Calculations on orthorhombic C8H8O4W (space group Aea2) with r2SCAN+rVV10 yield a hull distance of 374 meV atom⁻¹, a cohesive energy E_c of 5.08 eV atom⁻¹, a mass per unit volume of 2.50 g cm⁻³ and a ΔE_f with SOC of -0.312 eV atom⁻¹.
Calculations on triclinic C26H12N4S2 (space group P-1) with r2SCAN+rVV10 yield a hull distance of 312 meV atom⁻¹, a cohesive energy E_c of 5.60 eV atom⁻¹ and a mass per unit volume of 1.55 g cm⁻³.